According to DFT-r2SCAN, TiCoNiPt in Pmmm has a formation energy from the elements of -0.57 eV atom⁻¹.
At the DFT-r2SCAN level, As1 B1 Ba1 Ir2 in I4mm shows a formation energy from the elements of -0.68 eV atom⁻¹.